Computed values

1. FePd2Zn in P4/mmm: r2SCAN + spin-orbit coupling spin magnetisation 0.75 T
2. MnMgCu$_2$S$_4$ in I$\bar{4}$2m: r2SCAN + spin-orbit coupling spin magnetisation 0.23 T
3. Rh$_2$FeW in P4/mmm: r2SCAN + spin-orbit coupling spin magnetisation 0.41 T
4. MnBi$_6$Te$_{10}$ in R$\bar{3}$m: r2SCAN + spin-orbit coupling spin magnetisation 0.10 T